Crystal; Space group; Functional; Cell volume per atom [A^3/atom]
Ga₃In₃Sb₂P₄; Cm, monoclinic; HSE12; 25.4